Calculated properties

Task: estimate the r²SCAN+rVV10 result for monoclinic CsAcVS4 [P21/m].
Answer: principal component of the electric field gradient at the vanadium site -8.36 ×10²¹ V/m², V-site field-gradient asymmetry parameter 0.23, V quadrupolar coupling constant C_Q (absolute value) 10.5 MHz and maximum vanadium nuclear quadrupole resonance (NQR) frequency 2.24 MHz

Task: estimate the r²SCAN+rVV10 result for monoclinic C7H4Cl2O [P21/c].
Answer: principal component of the electric field gradient at the oxygen site -18.5 ×10²¹ V/m², O-site field-gradient asymmetry parameter 0.37, O quadrupolar coupling constant C_Q (absolute value) 11.4 MHz and maximum oxygen nuclear quadrupole resonance (NQR) frequency 3.35 MHz

Q: What does r²SCAN give for tetragonal Ni2RhPt [P4/mmm]?
A: The principal component of the electric field gradient at the nickel site is -1.42 ×10²¹ V/m², the Ni-site field-gradient asymmetry parameter is 0.00, the Ni quadrupolar coupling constant C_Q (absolute value) is 5.56 MHz, the maximum nickel nuclear quadrupole resonance (NQR) frequency is 2.78 MHz and the Rh-site field-gradient asymmetry parameter is 0.00.

Q: What does r²SCAN give for orthorhombic Zr2As2TeSe [Imm2]?
A: The principal component of the electric field gradient at the arsenic site is 22.6 ×10²¹ V/m², the As-site field-gradient asymmetry parameter is 0.28, the As quadrupolar coupling constant C_Q (absolute value) is 170 MHz, the maximum arsenic nuclear quadrupole resonance (NQR) frequency is 86.2 MHz, the principal component of the electric field gradient at the tellurium site is 14.7 ×10²¹ V/m² and the Te-site field-gradient asymmetry parameter is 0.25.

Q: What does r²SCAN give for BaRhZnGa2 [P4/mmm]?
A: The principal component of the electric field gradient at the barium site is 0.58 ×10²¹ V/m², the Ba-site field-gradient asymmetry parameter is 0.00, the Ba quadrupolar coupling constant C_Q (absolute value) is 3.29 MHz, the maximum barium nuclear quadrupole resonance (NQR) frequency is 1.64 MHz, the principal component of the electric field gradient at the rhodium site is -1.03 ×10²¹ V/m² and the Rh-site field-gradient asymmetry parameter is 0.00.

Q: What does r²SCAN+rVV10 give for hexagonal Na3Sr3SbAs2 [P-62m]?
A: The principal component of the electric field gradient at the sodium site is -0.41 ×10²¹ V/m², the Na-site field-gradient asymmetry parameter is 0.17, the Na quadrupolar coupling constant C_Q (absolute value) is 1.02 MHz, the maximum sodium nuclear quadrupole resonance (NQR) frequency is 0.515 MHz, the principal component of the electric field gradient at the strontium site is 5.76 ×10²¹ V/m² and the Sr-site field-gradient asymmetry parameter is 0.04.

Q: What does r²SCAN+rVV10 give for RbKSb2S4 [C2]?
A: The principal component of the electric field gradient at the rubidium site is 3.79 ×10²¹ V/m², the Rb-site field-gradient asymmetry parameter is 0.51, the Rb quadrupolar coupling constant C_Q (absolute value) is 12.2 MHz, the maximum rubidium nuclear quadrupole resonance (NQR) frequency is 6.38 MHz, the principal component of the electric field gradient at the potassium site is 1.32 ×10²¹ V/m² and the K-site field-gradient asymmetry parameter is 0.52.

Task: estimate the r²SCAN+rVV10 result for monoclinic NaNbCl6 [P21/c].
Answer: principal component of the electric field gradient at the sodium site 0.45 ×10²¹ V/m², Na-site field-gradient asymmetry parameter 0.75, Na quadrupolar coupling constant C_Q (absolute value) 1.13 MHz, maximum sodium nuclear quadrupole resonance (NQR) frequency 0.618 MHz, principal component of the electric field gradient at the niobium site 1.33 ×10²¹ V/m² and Nb-site field-gradient asymmetry parameter 0.28